{"formula": "orthorhombic LaRh₄Si₄Sm", "sg": "Cmmm, No. 65", "xc": "CHGNet 0.3.0 (machine-learned potential)", "unit-cell volume (Z = 2) [Å³]": 345.9}
{"formula": "phenacite-type Ge₃N₄", "xc": "MACE-MPA-0+D3(BJ) (machine-learned potential)", "unit-cell volume [Å³]": 174.5, "number of formula units Z": 2}
{"formula": "trigonal BiClS", "sg": "P3m1, No. 156", "xc": "vdW-DF3-opt1", "unit-cell volume (Z = 1) [Å³]": 82.16, "volume per atom [Å³]": 27.39}
{"formula": "orthorhombic Fe₂Se₅", "sg": "Cmm2, No. 35", "xc": "r2SCAN", "unit-cell volume [Å³]": 393.0, "number of atoms in the cell": 14}
{"formula": "rhombohedral AlLu₂O₆Sc", "sg": "R3̄, No. 148", "xc": "PET-OMAD-S (machine-learned potential)", "unit-cell volume (hexagonal axes) [Å³]": 343.7, "number of formula units Z": 3}
{"formula": "hexagonal AlTa", "sg": "P6̄m2, No. 187", "xc": "EAM (force field)", "remark": "doubtful: it relaxed to a cell whose proportions differ from the given one's by over 8%", "unit-cell volume [Å³]": 35.13, "number of formula units Z": 1, "volume per atom [Å³]": 17.57}
{"formula": "tetragonal GdTe₃Tl₄", "sg": "I4/mcm, No. 140", "xc": "r2SCAN+rVV10", "unit-cell volume (32 atoms) [Å³]": 997.4}
{"formula": "tetragonal Ca₂GeO₆Ti", "sg": "I4/m, No. 87", "xc": "r2SCAN", "unit-cell volume [Å³]": 216.4, "number of atoms in the cell": 20, "volume per atom [Å³]": 10.82}
{"formula": "V2SiO4", "sg": "Cmmm", "xc": "r2SCAN", "unit-cell volume [Å³]": 146.2, "number of atoms in the cell": 14, "volume per atom [Å³]": 10.44}
{"formula": "tetragonal AlNbPt₅", "sg": "P4/mmm, No. 123", "xc": "r2SCAN", "unit-cell volume [Å³]": 111.0, "number of formula units Z": 1}
{"formula": "trigonal PbReS₂Se₂", "sg": "P3m1, No. 156", "xc": "rev-vdW-DF2", "unit-cell volume [Å³]": 134.2, "number of formula units Z": 1, "volume per atom [Å³]": 22.37}
{"formula": "tetragonal AuTi₂V", "sg": "P4₂/mmc, No. 131", "xc": "HISS", "unit-cell volume [Å³]": 123.6, "number of formula units Z": 2}